Computed values

AsCdHgI (R3m, no. 160) was studied in DFT-PBEsol, where its unit cell volume (hexagonal axes) equals 402.2 Å³ and its number of formula units Z equals 3.

Within DFT (r2SCAN), Ba₂MgP₂ (Cmc2₁, no. 36) is found to have a volume of the conventional unit cell of 612.8 Å³ and a number of formula units Z of 4.

Within SevenNet-0 (machine-learned potential), AlGaN₃Y (P2₁, no. 4) is found to have a unit-cell volume (12 atoms) of 157.1 Å³.

FePt₅Zn₄ (P4/mmm, no. 123) was studied in MACE-MPA-0 (machine-learned potential), where its volume of the unit cell (Z = 1) equals 144.5 Å³.

L12 Rh₃Sc was studied in hybrid DFT (HSE06), where its cell volume V equals 58.59 Å³ and its number of formula units Z equals 1.

Within DFT (r2SCAN), RaPtCl6 (R-3m) is found to have a unit-cell volume (hexagonal axes, 24 atoms) of 642.2 Å³ and a volume per atom of 26.76 Å³.

Al₂CaTe₄ (P-42m, no. 111) was studied in mBEEF, where its volume of the conventional unit cell (Z = 1) equals 263.5 Å³.

Within DFT (r2SCAN), rhodium triantimonide (Im-3, no. 204) is found to have a conventional cell volume (Z = 8) of 807.0 Å³.